DFT results

- CoNi3Pt8 [Pm-3m]: DFT-PBE (remark: another spin order may be lower) magnetic moment 8.45 μB per formula unit
- Mg6Pb2Si [Immm]: DFT-r2SCAN net magnetic moment 0.00 μB/formula unit
- GaSi3N5 [P63/mmc]: DFT-r2SCAN magnetic moment 0.00 μB/formula unit
- PbFCl-type zirconium oxysulfide: r2SCAN+rVV10 total spin moment per formula unit 0.00 μB
- MnAl (manganese aluminum) [Pm-3m]: DFT (LDA) (remark: another spin order may be lower) total magnetic moment per formula unit 1.79 μB
- C7H4OClF [P21/c]: HSE06+D3 net moment 0.00 μB/formula unit
- KBaRu2O6 [Pmmm]: DFT-r2SCAN (remark: another spin order may be lower) total spin moment 4.93 μB/formula unit
- Ag3Ta7O19 [P63/m]: r2SCAN+rVV10 net magnetic moment 0.00 μB/formula unit
- KNdW2O8 (potassium neodymium tungstate) [C2/m]: DFT-HSE06 (remark: 4f moments left out) total spin moment 0.00 μB/formula unit
- K2LiBO3 [C2]: DFT-r2SCAN magnetic moment per formula unit 0.00 μB
- Co8Al3B [P422]: OFR2 (remark: another spin order may be lower) total spin moment per formula unit 9.78 μB
- BaYO2 [P63/mmc]: r2SCAN+rVV10 (remark: the magnetic order is undecided) magnetic moment 0.62 μB/formula unit
- SrNd3ON3 [P4/mmm]: DFT-r2SCAN (remark: 4f moments left out) net moment per formula unit 0.00 μB
- NaEuTl2 [P4/mmm]: LAK (remark: another spin order may be lower) magnetic moment 7.58 μB per formula unit
- BiVH6 [R-3]: PBEsol+SOC (remark: another spin order may be lower) magnetic moment 2.01 μB/formula unit
- HfV2TiO8 [Pmmm]: DFT-HSE06 (remark: another spin order may be lower) net magnetic moment per formula unit 2.00 μB
- Y2NiIr3Si4 [P-4m2]: DFT-r2SCAN net magnetic moment per formula unit 0.48 μB
- Ta2ReS4Se2 [P3m1]: r2SCAN+D3(BJ) (remark: doubtful: the run may have ended in a false, metastable or unconverged electronic or spin state; another spin order may be lower) total spin moment per formula unit 0.55 μB
- LiI (lithium iodide) [R-3]: DFT-HSE06 total magnetic moment per formula unit 0.00 μB
- Rb2NaCoF6 [Fm-3m]: r2SCAN+U magnetic moment 0.00 μB per formula unit
- Pd3Bi5Sb [P31m]: DFT-r2SCAN net moment per formula unit 0.00 μB
- WPd3 [I4/mmm]: DFT-r2SCAN total magnetic moment per formula unit 0.00 μB
- EuCa3Zn2 [P4mm]: DFT-PBEsol (remark: another spin order may be lower) net moment 7.14 μB/formula unit
- Ni2IrO5 [C2/m]: r2SCAN+U net moment 0.00 μB/formula unit
- CePdCd [P-62m]: DFT-HSE06 magnetic moment per formula unit 1.11 μB
- RbAlTe2 [I4/mcm]: r2SCAN+rVV10 magnetic moment 0.00 μB per formula unit
- W2I3Cl3 [P-62m]: r2SCAN+U+rVV10 net moment 0.00 μB/formula unit
- IrSbTe [Pmn21]: r2SCAN+rVV10 magnetic moment per formula unit 0.00 μB
- CoPt2Cu3 [Cmcm]: DFT-PBEsol (remark: another spin order may be lower) net magnetic moment 1.59 μB per formula unit
- Be2TeSe [I-42d]: DFT-r2SCAN net moment 0.00 μB per formula unit
- Eu3Bi2 [R-3c]: DFT-PBEsol (remark: another spin order may be lower) net moment 20.98 μB/formula unit
- Ni2AlO4 [Fd-3m]: LDA+U total spin moment 3.00 μB/formula unit